| Compound | Space group | Functional | Result |
|---|---|---|---|
| rock salt CaSe | Fm-3m, No. 225 | r2SCAN+rVV10 | cell volume V 206.2 Å³; number of atoms in the cell 8 |
| Cr6C5 | C2/m | SevenNet-l3i5 (machine-learned potential) | unit cell volume (Z = 2) 204.3 Å³ |
| Al2Pd | Fm-3m, No. 225 | PET-MAD-S 1.6 (machine-learned potential) | unit-cell volume 207.2 Å³; number of formula units Z 4; volume per atom 17.26 Å³ |
| Li2Ba2AsBi | Amm2 | DFT-r2SCAN | volume of the conventional unit cell 1460 Å³; number of atoms in the cell 48 |
| Ge2Sn3 | R-3m, No. 166 | GFN1-xTB (tight binding) | cell volume (hexagonal axes) 897.8 Å³; number of formula units Z 6; volume per atom 29.93 Å³ |
| SSeW | Pnma, No. 62 | r2SCAN+D3(BJ) | cell volume 232.5 Å³; number of atoms in the cell 12; volume per atom 19.38 Å³ |
| AsNb3P2 | Fdd2, No. 43 | DFT (LDA) | volume of the conventional unit cell 761.7 Å³; number of formula units Z 8 |
| Cd2LuRh2 | I4/mmm, No. 139 | DFT-r2SCAN | volume of the unit cell 180.1 Å³; number of formula units Z 2 |
| IrLu2Pt | Fm-3m, No. 225 | DFT-r2SCAN | unit cell volume 306.2 Å³; number of formula units Z 4 |
| Co6HfSi6Zr2 | C2/m, No. 12 | CHGNet 0.3.0 (machine-learned potential) | unit cell volume (30 atoms) 404.1 Å³ |
| Br6CsSb | F-43m, No. 216 | DFT-r2SCAN | cell volume V 1304 Å³; number of formula units Z 4 |
| As2S2Zn3 | C222, No. 21 | r2SCAN+rVV10 | unit cell volume 600.3 Å³; number of formula units Z 4 |